Within HSE06, C2H3KS3 (P2_1/c, No. 14) is found to have a calculated direct gap Eg^dir of 3.33 eV and a calculated electronic band gap Eg with SOC included of 3.27 eV.
Within r2SCAN, BiPt3O8 (P63mc) is found to have a solar absorptivity of the opaque material of 77 %, a T_lum (film thickness 10 nm) of 75 %, a width of the hyperbolic frequency range of 0.09 eV and an average interband ε₂ between 800 and 2500 nm of 3.1.
Within r²SCAN+rVV10, ZnTiNb2O8 (P2) is found to have a total magnetic moment per atom of 0.0 μB per atom.
Within r2SCAN, LaInAl (Immm) is found to have an interband imaginary permittivity ε″ at 3 eV of 14 and an interband imaginary permittivity ε″ at 5 eV of 9.2.